Calculated properties

1. wurtzite cadmium sulfide, at 3 GPa: DFT (LDA) electron effective mass m* 0.12 m_e [expt.: CdS (P63mc) at ambient pressure: electron mass = 0.21 m_e (average weighted mass)]
2. Ca3Fe2O5Br2 in Fmm2: DFT-r2SCAN E_f -2.38 eV per atom
3. tetragonal zirconia, +1% uniaxial strain along [110]: DFT-PBEsol unit cell dimension a 3.600 Å, c-axis lattice parameter 5.169 Å, volumetric mass density 6.108 g/cc, mean nearest-neighbor separation 2.080 Å, shortest bond length from Zr to its first coordination sphere 2.080 Å, distance from Zr to its farthest first-shell neighbor 2.080 Å [expt.: unstrained ZrO2 (tetragonal, P42/nmc): a = 5.11 Å (face-centred fluorite-type cell), density = 6.09 g/cm³ (ceramic, Y2O3-stabilised)]
4. NaGaSiTe4 in I-4, tetragonal: r2SCAN+rVV10 E_f -0.35 eV per atom